| crystal | space group | functional | remark | result |
|---|---|---|---|---|
| TiMo5Ge2 | P-4m2 | hybrid DFT (HSE06) | - | unit-cell volume 118.5 Å³; number of atoms in the cell 8; volume per atom 14.81 Å³ |
| CdGeO4Zn | #26 | DFT (PBEsol) | - | unit-cell volume (Z = 2) 149.2 Å³; volume per atom 10.66 Å³ |
| AsBMo7O48Si15 | #1 | r2SCAN+U | - | unit-cell volume (72 atoms) 865.4 Å³ |
| AuCl6K2Sb | #225 | PET-OMat-S (machine-learned potential) | - | unit-cell volume 1219 Å³; number of formula units Z 4 |
| CaPbTi2O6 | P4/mmm | revPBE | - | unit-cell volume 123.4 Å³; number of formula units Z 1; volume per atom 12.34 Å³ |
| Pb3Se4Zn | #166 | GFN1-xTB (tight binding) | - | unit-cell volume (hexagonal axes) 598.0 Å³; number of atoms in the cell 24 |
| Ti5MoSi2 | P-4m2 | PET-MAD-S 1.6 (machine-learned potential) | - | unit-cell volume (Z = 1) 120.6 Å³; volume per atom 15.07 Å³ |
| LiRh2Si2 | #127 | DFT (r2SCAN) | - | unit-cell volume 133.7 Å³; number of formula units Z 2; volume per atom 13.37 Å³ |
| Mg2NdSi2 | P4/mmm | DFT (PBEsol) | - | unit-cell volume (5 atoms) 102.2 Å³ |
| CaNi3P3S3Sc5 | #36 | DFT (r2SCAN) | - | unit-cell volume 994.2 Å³; number of atoms in the cell 60 |
| ordered BTa0.5Nb0.5O4 | #119 | DFT (r2SCAN) | - | unit-cell volume (24 atoms) 215.4 Å³; volume per atom 8.975 Å³ |
| ordered PtNiGe0.5Si0.5 | #8 | SevenNet-l3i5 (machine-learned potential) | doubtful: it relaxed to a cell whose proportions differ from the given one's by over 8% | unit-cell volume (24 atoms) 354.6 Å³ |